EAM (force field) gives Ni5Cu [P4/mmm, #123] a unit cell volume (6 atoms) of 66.27 Å³.
DFT (PBE) gives CsTiBr3 [P63/mmc] a cell volume V (Z = 2) of 332.0 Å³ and a volume per atom of 33.20 Å³.
DFT (r2SCAN) predicts that Hf3Ag2AuZn6 [Immm] has a cell volume (Z = 2) of 390.7 Å³.
DFT (r2SCAN) predicts that BaLaPd2Ga2 [P-3m1] has a unit cell volume of 150.7 Å³, a number of atoms in the cell of 6 and a volume per atom of 25.11 Å³.
SCAN predicts that NbPt [P4/nmm, #129] has a volume of the conventional unit cell of 66.64 Å³ and a number of formula units Z of 2.
DFT (r2SCAN) gives HfMo3S4Te2Se2 [Cm, #8] a cell volume of 536.6 Å³ and a number of atoms in the cell of 24.
PET-OMat-S (machine-learned potential) gives 3C-SiC [F-43m, #216] a unit cell volume (Z = 4) of 83.82 Å³.
DFT (r2SCAN) gives Cs5HBr4 [C2/m, #12] a cell volume V (20 atoms) of 919.5 Å³.
PBE+D3 predicts that VAu2 [Cmcm, #63] has a unit cell volume (12 atoms) of 192.0 Å³.
DFT (PBE) predicts that CeCo3B2 [P6/mmm] has a unit cell volume (Z = 1) of 66.30 Å³.
r²SCAN+D3(BJ)-ATM gives Rb3ScAl2Sb3H3 [R3] a cell volume V (hexagonal axes, Z = 3) of 1000 Å³.
PET-OMat-S (machine-learned potential) predicts that Hg2ZnTe3 [Imm2, #44] has a unit-cell volume of 411.5 Å³ and a number of formula units Z of 2.
CHGNet 0.3.0 (machine-learned potential) gives MnFe6 [C2/m, #12] a unit cell volume of 146.1 Å³ and a number of formula units Z of 2.
DFT (r2SCAN) predicts that epsilon-Cu3Sn [Pmmn] has a conventional cell volume (8 atoms) of 112.5 Å³.
PET-OMAD-S (machine-learned potential) predicts that Cu4I3Br [P-43m, #215] has a cell volume V of 201.9 Å³, a number of formula units Z of 1 and a volume per atom of 25.24 Å³.
DFT (r2SCAN) gives sillimanite (Al2SiO5) a volume of the unit cell of 331.7 Å³ and a number of atoms in the cell of 32.